We ran a thermal average over PBEsol's bands (fitted to HSE06's, with spin-orbit coupling) on GaSiAsSe (P-6m2) and found that its holes' conductivity mass on HSE06's bands is 0.319 mₑ.